Calculated properties

* SnBSe₃ (P1): r²SCAN+rVV10 isochoric heat capacity (50 K) 40.5 J/(mol K), isochoric heat capacity (100 K) 73.0 J/(mol K), isochoric heat capacity (200 K) 98.0 J/(mol K), isochoric heat capacity (298 K) 109.0 J/(mol K), isochoric heat capacity (600 K) 120.0 J/(mol K), isochoric heat capacity (1000 K) 123.0 J/(mol K)
* Ti4As3 (I-43d): r²SCAN+DMFT at 600 K with a fixed double counting magnetic ions' share of the states at the poorer edge of the gap by DMFT, taken as 0 if there is no gap or a wide band sets it 0.00 %, electronic heat capacity coefficient by DMFT 19.11 mJ/(mol K²)
* Ga₃Pd₃Sc (R3̄): r2SCAN energy above hull 97 meV/atom, cohesive energy 4.22 eV/atom, states at Fermi level 0.28 per eV per atom, unenhanced Sommerfeld coefficient 4.55 mJ/(mol K²), density 8.25 g/cm³
* AlIrY₂ (P2₁/m): r2SCAN energy above hull 85 meV/atom, cohesive energy 5.47 eV/atom, states at Fermi level 0.71 per eV per atom, unenhanced Sommerfeld coefficient 6.64 mJ/(mol K²), density 7.02 g/cm³, formation energy with spin-orbit coupling -0.722 eV/atom